{"formula": "1T-TiSe2", "sg": "P-3m1", "xc": "optB86b-vdW", "ρ [g/cc]": 5.31, "E_hull (compound itself excluded from the hull) [meV atom⁻¹]": -32, "D(EF) [per eV per atom]": 0.31, "expt.": "density 5.26 g/cm³ (hexagonal)"}
{"formula": "magnesium rhodium aluminum silicide Mg4Rh2AlSi", "sg": "P-6m2, #187", "xc": "r²SCAN", "Rh 4d electron count per atom (filled states)": 8.7, "occupied Rh 4d band centre relative to EF [eV]": -2.68, "Al 3p electron count per atom (filled states)": 2.7, "occupied Al 3p band centre relative to EF [eV]": -2.87, "Si 3p electron count per atom (filled states)": 3.5, "occupied Si 3p band centre relative to EF [eV]": -3.22}